Calculated properties

- ordered GaP0.2As0.8 (space group R3m): CHGNet 0.3.0 (machine-learned potential) cell volume (hexagonal axes, 30 atoms) 689.7 Å³
- AlGaO3 (space group Cm): DFT (r2SCAN) volume of the conventional unit cell 198.7 Å³, number of atoms in the cell 20
- MgHg2S3 (space group Cmc2_1): DFT (r2SCAN) volume of the conventional unit cell 596.0 Å³, number of formula units Z 4
- PbCu2O2 (space group C2/c): LAK cell volume V 329.8 Å³, number of formula units Z 4
- Pb3SrTa2Se9 (space group P-3m1): MACE-MPA-0 (machine-learned potential) unit cell volume 478.2 Å³, number of formula units Z 1
- Mg3Hf2N4 (space group R-3m): DFT (PBEsol) volume of the unit cell (hexagonal axes) 332.6 Å³, number of atoms in the cell 27
- LiSbSe2 (space group Cmme): DFT (PBE) volume of the unit cell 755.0 Å³, number of atoms in the cell 32, volume per atom 23.59 Å³
- SnGe2N4 (space group P2_1/m): PET-OMAD-S (machine-learned potential) volume of the conventional unit cell (14 atoms) 192.3 Å³
- TaFeZn (space group R-3m): DFT (r2SCAN) cell volume V (hexagonal axes) 750.1 Å³, number of atoms in the cell 54
- Al5O7(OH) (space group P63mc): DFT (r2SCAN) unit-cell volume 236.0 Å³, number of atoms in the cell 28, volume per atom 8.430 Å³
- Lu2Bi2Hf3S12 (space group C2/m): r²SCAN+rVV10 unit-cell volume (Z = 2) 927.6 Å³
- hcp In: DFT (PBE) conventional cell volume (2 atoms) 56.17 Å³, volume per atom 28.08 Å³
- LiLaMnTe3 (space group Cmcm): DFT (r2SCAN) cell volume V 655.2 Å³, number of formula units Z 4, volume per atom 27.30 Å³
- LaGd2In3 (space group P4/mmm): DFT (PBEsol) conventional cell volume (Z = 1) 159.9 Å³
- Cs3La3UTe8 (space group R-3m): r²SCAN+rVV10 cell volume (hexagonal axes, Z = 3) 2017 Å³
- Ca3Ag2Si4 (space group Pbam): DFT (r2SCAN) cell volume V (Z = 2) 390.1 Å³